Formula & Symmetry & Case & Method & Remark & Result & measured \\
\hline
Zn$_4$RbP$_3$ & P4/mmm & - & PBE & - & ρ$_{calc}$ 4.30 g/cm³; E$_{compound}$ − E$_{competing}$ phases -20 meV per atom; energy of cohesion 2.27 eV atom⁻¹ & - \\
VTaC$_2$ & R3m & - & PET-OMat-S (machine-learned potential) & - & wavenumber of the lowest-lying optical phonon at the Brillouin zone centre (negative if imaginary) 115.9 1/cm & - \\
CrO$_2$Cl$_2$ & Pmmn & - & PBE & - & ΔH$_f$ -1.28 eV atom⁻¹ & - \\
Mn$_2$B (dimanganese boride) & I4/mcm & - & PBE & - & ρ$_{calc}$ 7.55 g/cm³; E$_{compound}$ − E$_{competing}$ phases 5 meV per atom; energy of cohesion 5.08 eV atom⁻¹; electronic DOS g(E$_F$) 0.60 per eV per atom & density 7.2 g/cm³ (CuAl2 type, directly measured, not X-ray, direct density measurement) \\
TaWMoP3 & P-6 & - & PBEsol & - & basal-plane ρλ 20.30 10⁻¹⁶ Ω m²; ρλ product along [001] 16.85 10⁻¹⁶ Ω m²; ν$_{VRH}$ 0.249; polycrystalline longitudinal elastic wave velocity v$_l$ 6.377 km/s; speed of sound (shear waves, polycrystal) 3.688 km/s; Debye temperature from elastic constants 498.5 K & - \\
Be-doped CuGaSe$_2$ (10^19 cm⁻³) grown at 850 °C with an anion share of 1 and a Cu share of 1 & - & - & VASP (PBEsol) & - & log₁₀ of the hole density in cm⁻³ 21.02; acceptor binding energy 0.0408 eV; dopant supersaturation -0.414 eV & - \\
α-rhombohedral boron & - & -2.4% (10$\bar{1}$0) biaxial strain & PBEsol & - & wavenumber of the lowest-lying optical phonon at the Brillouin zone centre (negative if imaginary) 486.4 1/cm; mean κ$_{lat}$ (T = 300 K) 126.0 W m⁻¹ K⁻¹; in-plane (⊥ c) lattice thermal conductivity at 300 K 99.54 W m⁻¹ K⁻¹; lattice contribution to the c-axis thermal conductivity at 300 K 179.0 W m⁻¹ K⁻¹; direction-averaged lattice contribution to the thermal conductivity at 300 K with every element isotopically pure 148.4 W m⁻¹ K⁻¹ & unstrained B (phase not stated): thermal conductivity 27.6 W/(m K) (300 K); unstrained B (rhombohedral, R-3m): thermal conductivity 27 W/(m K) (298 K); unstrained B (β-rhombohedral, R-3m): thermal conductivity 27.4 W/(m K) (298 K) \\
Ho3TaO7 & C2221 & - & r2SCAN & without LO-TO splitting & highest Γ-point phonon frequency 899 1/cm & - \\
PtK$_2$C$_2$ & - & (11$\bar{2}$0) slab, about 10 Å thick, orientation given in the ordered crystal's axes, with cesium in place of the outermost potassium & PBEsol & - & mean NN distance 2.070 angstrom; thickness excluding van der Waals radii 8.435 angstrom; first-neighbor distance from a substitutional site to the film's host atoms 2.964 angstrom & - \\
Nd5Tl4 & P63/mcm & - & PBE & - & ρ$_{calc}$ 9.20 g/cm³; E$_{compound}$ − E$_{competing}$ phases 6 meV per atom; electronic DOS g(E$_F$) 1.17 per eV per atom & - \\
CdMgLi & P3m1 & - & r2SCAN & - & ΔH$_f$ -0.17 eV atom⁻¹ & - \\
VTi$_2$C$_2$N & I4mm & - & PBEsol & - & basal-plane ρλ 8.376 10⁻¹⁶ Ω m²; ρλ product along [001] 11.83 10⁻¹⁶ Ω m²; ν$_{VRH}$ 0.211; polycrystalline longitudinal elastic wave velocity v$_l$ 10.26 km/s; speed of sound (shear waves, polycrystal) 6.205 km/s; Debye temperature from elastic constants 971.0 K & - \\